Computed values

r2SCAN with HSE06 band edges predicts that Ge_Al in α-Al2O3 (in the growth that favours it most) has a formation energy with Fermi level at valence band top (charge +1) of -2.99 eV, a formation energy with Fermi level at valence band top (charge 0) of 2.89 eV, a formation energy with Fermi level at valence band top (charge -1) of 8.30 eV, a formation energy with Fermi level at valence band top (charge -2) of 16.24 eV and a formation energy with Fermi level at valence band top (charge -3) of 24.25 eV.
r2SCAN+rVV10 with HSE06 band edges gives Zn_Cd in Cd2ZnTe3 (Cc) (site 4a at 0.0 0.25 0.5, in the growth that favours it most) a formation energy with Fermi level at valence band top (charge 0) of 0.06 eV.